| Compound | Space group | Method | Remark | Bulk modulus divided by modulus of rigidity | Longitudinal elastic wave velocity (vl) [km s⁻¹] | Shear wave velocity [km s⁻¹] | Mean sound velocity vm [km s⁻¹] | Debye temperature θD [K] | Minimum lattice thermal conductivity [W/mK] |
|---|---|---|---|---|---|---|---|---|---|
| Al₃GaZn₂ | P6₃/mmc | DFT-r2SCAN | metallic, and in good metals electrons carry most of the heat | 2.53 | 5.10 | 2.59 | 2.91 | 346 | 0.92 |
| ZnMg₂BaGe | I4mm | DFT-r2SCAN | metallic, and in good metals electrons carry most of the heat | 1.33 | 4.52 | 2.77 | 3.06 | 311 | 0.65 |
| orthorhombic lutetium molybdate | - | DFT-r2SCAN | - | 1.64 | 3.74 | 2.17 | 2.41 | 264 | 0.61 |
| SnAgSbS₄ | Imma | DFT-r2SCAN | - | 3.54 | 4.23 | 1.91 | 2.16 | 223 | 0.54 |
| MgNi2Ga | Fm-3m | DFT-r2SCAN | metallic, and in good metals electrons carry most of the heat | 3.02 | 5.33 | 2.56 | 2.87 | 369 | 1.1 |
| HfGe2O6 | C2/c | DFT-r2SCAN | - | 1.83 | 5.31 | 2.99 | 3.33 | 411 | 1.1 |
| Ga₆Zr₅ | Cmmm | DFT-r2SCAN | metallic, and in good metals electrons carry most of the heat | 1.59 | 5.63 | 3.29 | 3.65 | 408 | 0.96 |
| BaNaBO₃ | C2/m | DFT-r2SCAN | - | 2.44 | 4.99 | 2.57 | 2.88 | 360 | 1.0 |
| PdDy₂BaO₅ | P4/mbm | DFT-r2SCAN | - | 2.10 | 5.32 | 2.87 | 3.21 | 398 | 1.1 |
| SrCoGe2O6 | C2/c | r2SCAN+U | - | 2.13 | 5.90 | 3.17 | 3.54 | 453 | 1.3 |
| La₄GeSeS₂ | P2/m | r2SCAN+rVV10 | metallic, and in good metals electrons carry most of the heat | 1.78 | 4.74 | 2.69 | 2.99 | 295 | 0.62 |
| Ru₄VSc₃ | R3̄m | DFT-r2SCAN | metallic, and in good metals electrons carry most of the heat | 2.21 | 5.99 | 3.18 | 3.55 | 425 | 1.1 |
| Sn₂Fe₆Ca₃O₁₆ | Pm | r2SCAN+U | - | 2.00 | 7.11 | 3.89 | 4.34 | 574 | 1.6 |
| ZnNi₉Mn₂ | P4/mmm | DFT-r2SCAN | metallic, and in good metals electrons carry most of the heat | 2.07 | 5.96 | 3.23 | 3.61 | 481 | 1.4 |
| Pd₂BaF₆ | I4/mmm | DFT-r2SCAN | - | 3.24 | 4.46 | 2.09 | 2.35 | 278 | 0.76 |
| Nb4AuC2Se | P-6m2 | DFT-r2SCAN | metallic, and in good metals electrons carry most of the heat | 2.18 | 5.64 | 3.01 | 3.36 | 407 | 1.1 |